Q: What does PET-OMat-S (machine-learned potential) give for Cd4MgBeSe5Te (Cm)?
A: The lowest optical phonon at the zone centre (negative if imaginary) is 33.82 cm⁻¹.